First-principles data

- Cu2GaO7Sr2Tb (No. 46): r²SCAN shear modulus 64.4 GPa, Young's modulus (Y) 165 GPa, Poisson coefficient 0.28, mass density 6.34 g/cc, bulk modulus (K) 125 GPa, Ranganathan–Ostoja-Starzewski anisotropy index 0.21
- intermetallic Ru2NbIn (No. 123): r²SCAN shear modulus 90.6 GPa, Young's modulus (Y) 238 GPa, Poisson coefficient 0.31, mass density 10.5 g/cc, bulk modulus (K) 211 GPa, Ranganathan–Ostoja-Starzewski anisotropy index 0.22
- Al2Fe2HfRh2Ti (No. 115): r²SCAN shear modulus 128 GPa, Young's modulus (Y) 317 GPa, Poisson coefficient 0.24, mass density 9.07 g/cc, bulk modulus (K) 205 GPa, Ranganathan–Ostoja-Starzewski anisotropy index 0.00
- tin sulfide SnS2 (No. 43): r2SCAN+rVV10 shear modulus 9 GPa, Young's modulus (Y) 24 GPa
- strontium palladium fluoride SrPdF6 (No. 166): r²SCAN shear modulus 25.1 GPa, Young's modulus (Y) 66.8 GPa, Poisson coefficient 0.33, mass density 4.89 g/cc, bulk modulus (K) 64.2 GPa, Ranganathan–Ostoja-Starzewski anisotropy index 1.1
- Ca2Ir2Zn3 (C2/m): r²SCAN shear modulus 29.8 GPa, Young's modulus (Y) 78.4 GPa, Poisson coefficient 0.31, mass density 8.10 g/cc, bulk modulus (K) 64.3 GPa, Ranganathan–Ostoja-Starzewski anisotropy index 2.5
- calcium platinum rhodium oxide CaPtRhO6 (No. 163): r²SCAN shear modulus 47.0 GPa, Young's modulus (Y) 123 GPa, Poisson coefficient 0.31, mass density 6.27 g/cc, bulk modulus (K) 96.5 GPa, Ranganathan–Ostoja-Starzewski anisotropy index 0.74
- GeRbScSe3 (No. 11): r2SCAN+rVV10 shear modulus 18.8 GPa, Young's modulus (Y) 46.6 GPa, Poisson coefficient 0.24, mass density 4.32 g/cc, bulk modulus (K) 29.2 GPa, Ranganathan–Ostoja-Starzewski anisotropy index 0.94